DFT results

| Crystal | Space group | Functional | Remark | B/G | Longitudinal elastic wave velocity (vl) [km s⁻¹] | Shear wave velocity [km s⁻¹] | Mean acoustic wave velocity [km s⁻¹] | θD [K] | Minimum lattice thermal conductivity κ_min [W m-1 K-1] |
|---|---|---|---|---|---|---|---|---|---|
| AuCs3Ge4 | Pmmn, no. 59 | DFT-r2SCAN | - | 1.98 | 2.49 | 1.37 | 1.52 | 136 | 0.26 |
| La5RhS4 | I4/mmm | r2SCAN+rVV10 | metallic, and in good metals electrons carry most of the heat | 2.10 | 4.73 | 2.55 | 2.85 | 289 | 0.63 |
| Sn5Ni10P3 | P-1, no. 2 | DFT-r2SCAN | metallic, and in good metals electrons carry most of the heat | 2.29 | 5.23 | 2.75 | 3.07 | 377 | 1.0 |
| PtPdRuTa | Pmmm, no. 47 | DFT-r2SCAN | metallic, and in good metals electrons carry most of the heat | 1.98 | 5.34 | 2.94 | 3.27 | 395 | 1.0 |
| RhFeCr | I4mm, no. 107 | DFT-r2SCAN | metallic, and in good metals electrons carry most of the heat | 2.25 | 5.42 | 2.86 | 3.20 | 401 | 1.1 |
| Rb2Na2SeS | P4mm | r2SCAN+rVV10 | - | 1.99 | 3.60 | 1.97 | 2.20 | 214 | 0.45 |
| InFeBa2O5 | Imma, no. 74 | r2SCAN+U | - | 2.12 | 5.37 | 2.89 | 3.22 | 382 | 0.98 |
| Pd6AgYO8 | Pm-3, no. 200 | DFT-r2SCAN | - | 3.83 | 5.52 | 2.43 | 2.74 | 356 | 1.1 |
| Al3AgCa2 | P6_3/mmc, no. 194 | DFT-r2SCAN | metallic, and in good metals electrons carry most of the heat | 1.32 | 5.98 | 3.67 | 4.05 | 437 | 0.97 |
| PtNiNbTa | P4mm, no. 99 | DFT-r2SCAN | metallic, and in good metals electrons carry most of the heat | 2.85 | 4.86 | 2.38 | 2.67 | 318 | 0.86 |
| ScTeSe4 | C2/m, no. 12 | r2SCAN+rVV10 | metallic, and in good metals electrons carry most of the heat | 2.57 | 3.24 | 1.64 | 1.84 | 185 | 0.41 |
| Pt2Fe2O7 | Fd-3m, no. 227 | r2SCAN+U | - | 2.08 | 6.49 | 3.51 | 3.92 | 534 | 1.6 |
| Sr8CuN2 | C2/m | r2SCAN+rVV10 | metallic, and in good metals electrons carry most of the heat | 3.10 | 2.43 | 1.16 | 1.30 | 111 | 0.22 |
| Ga5As3S3 | Pmm2, no. 25 | DFT-r2SCAN | - | 1.68 | 4.56 | 2.63 | 2.92 | 306 | 0.68 |
| NbTa2MnS8 | Pmm2, no. 25 | r2SCAN+rVV10 | metallic, and in good metals electrons carry most of the heat | 1.83 | 3.95 | 2.22 | 2.47 | 275 | 0.65 |
| linarite (PbCuSO6H2) | - | r2SCAN+rVV10 | - | 2.53 | 3.82 | 1.94 | 2.18 | 290 | 0.86 |